Simulation summary

formula; symmetry; method; calculated band gap by G0W0 [eV]
Ag2Ga2STe3; #5; G0W0 from r2SCAN; 1.50
Bi6MoO12; #148; G0W0 from r2SCAN; 2.75
BCsP4Si3; #1; G0W0 from r2SCAN; 2.44
Ge6SiO8; F-43m; G0W0 from r2SCAN; 4.21
AlBCaO4; #37; G0W0 from r2SCAN; 8.04